Within r2SCAN+D3(BJ), Te₂O₃F₂ (P-1) is found to have a cell volume (14 atoms) of 198.1 Å³.
Within r2SCAN+rVV10, HgZnBeTe3 (Imm2) is found to have a unit cell volume (12 atoms) of 337.4 Å³.
Ag12InAu3 (Fmm2) was studied in GGA-PBEsol, where its unit cell volume equals 1085 Å³ and its number of formula units Z equals 4.
Within GGA-PBE, MgZn4CdO6 (P3m1) is found to have a volume of the conventional unit cell of 155.9 Å³, a number of atoms in the cell of 12 and a volume per atom of 12.99 Å³.
Within GGA-PBEsol, TaLi₂SbO₆ (R-3) is found to have a conventional cell volume (hexagonal axes, 30 atoms) of 315.9 Å³.
Within PBE+D3, B1 PbSe is found to have a cell volume V of 230.6 Å³ and a number of atoms in the cell of 8.
Within DFT-LDA, BaCa2As2 (P-3m1) is found to have a volume of the unit cell (5 atoms) of 155.1 Å³.
Within r²SCAN, InIr₂Sc (Fm-3m) is found to have a cell volume V (Z = 4) of 265.5 Å³ and a volume per atom of 16.60 Å³.
Within r²SCAN, Be₂CdO₃ (P4₂/mnm) is found to have a unit cell volume (Z = 4) of 228.7 Å³.
Within r2SCAN+rVV10, ordered Mg₀.₈Hg₀.₂S (I-4) is found to have a unit cell volume (20 atoms) of 459.4 Å³.
Within r²SCAN, Zn₄Pt₅Zr (P4/mmm) is found to have a cell volume of 149.3 Å³ and a number of formula units Z of 1.
Within MACE-MPA-0 (machine-learned potential), InNa₂SbI₅Br (P1) is found to have a volume of the unit cell (10 atoms) of 416.7 Å³.
Al₄Pt₂Rh (C2/m) was studied in SG4, where its volume of the conventional unit cell equals 209.5 Å³ and its number of atoms in the cell equals 14.
Within PET-OMAD-S (machine-learned potential), Ca₆SeTe₂S₃ (C2) is found to have a volume of the unit cell of 617.2 Å³ and a number of atoms in the cell of 24.
Within GGA-PBE, YLa₅O₉ (P3m1) is found to have a volume of the unit cell (Z = 1) of 242.1 Å³.
Within r2SCAN+U, MgMn3O4 (Pm-3m) is found to have a volume of the conventional unit cell (Z = 1) of 84.88 Å³.
InMg₂Sr (P4/mmm) was studied in PET-MAD-S 1.6 (machine-learned potential) (remark: doubtful: it relaxed to a cell whose proportions differ from the given one's by over 8%), where its cell volume (4 atoms) equals 114.9 Å³.
Pd2AgSn (Pmmm) was studied in GGA-PBEsol, where its volume of the conventional unit cell (16 atoms) equals 262.0 Å³.
Within GGA-PBEsol, MnPd5As (P4/mmm) (remark: not the ground state) is found to have a cell volume of 106.2 Å³ and a number of formula units Z of 1.
Within r2SCAN+rVV10, Ga₂O₃ (R-3m) is found to have a unit cell volume (hexagonal axes) of 332.7 Å³, a number of atoms in the cell of 30 and a volume per atom of 11.09 Å³.
TiZr₅N₆ (Pmmm) was studied in r²SCAN, where its cell volume (12 atoms) equals 140.3 Å³ and its volume per atom equals 11.69 Å³.
Within SevenNet-l3i5 (machine-learned potential), Ge₄Si (Imma) is found to have a unit cell volume of 459.2 Å³ and a number of formula units Z of 4.
Within PET-OMat-S (machine-learned potential), LaKSe₂ (R-3m) is found to have a conventional cell volume (hexagonal axes, Z = 3) of 395.2 Å³.
Within vdW-DF3-opt2, Zn4Cu4As3P (I4mm) is found to have a conventional cell volume of 365.8 Å³, a number of atoms in the cell of 24 and a volume per atom of 15.24 Å³.
Sb₂S₃ (R-3m) was studied in r2SCAN+D4, where its conventional cell volume (hexagonal axes) equals 366.0 Å³ and its number of atoms in the cell equals 15.
Ba3Au2Zn2P4 (P-3m1) was studied in optPBE-vdW, where its unit cell volume equals 275.5 Å³, its number of formula units Z equals 1 and its volume per atom equals 25.04 Å³.
Within GGA-PBE, CrMgO₃ (Pm-3m) is found to have a volume of the unit cell (5 atoms) of 51.72 Å³ and a volume per atom of 10.34 Å³.
PdKS₂ (C2/m) was studied in r²SCAN, where its conventional cell volume equals 374.9 Å³ and its number of atoms in the cell equals 16.
Within r²SCAN, CeHfTi2O8 (I-4) is found to have a unit cell volume of 273.8 Å³ and a number of atoms in the cell of 24.
Within r2SCAN+U, MnLi₂F₄ (P4₃22) is found to have a conventional cell volume (Z = 4) of 304.1 Å³ and a volume per atom of 10.86 Å³.
Within PET-OMat-S (machine-learned potential), AlPd₂Sr (R-3m) is found to have a volume of the unit cell (hexagonal axes, 12 atoms) of 270.7 Å³.
SiGe₂ (C222₁) was studied in GFN1-xTB (tight binding), where its unit cell volume (24 atoms) equals 518.8 Å³.